SevenNet-0 (machine-learned potential) run on wurtzite SiGe (space group No. 186) finished: unit-cell volume = 88.26 Å³, number of formula units Z = 2, volume per atom = 22.07 Å³
SevenNet-l3i5 (machine-learned potential) run on tetragonal LiBSe2 (space group No. 122) finished: unit-cell volume = 291.5 Å³, number of formula units Z = 4
MS2 run on rhombohedral AlBNAs (space group No. 160) finished: unit-cell volume (hexagonal axes, Z = 3) = 148.1 Å³
HSE06 run on chalcopyrite ZnSnSb2 finished: unit-cell volume (Z = 4) = 506.7 Å³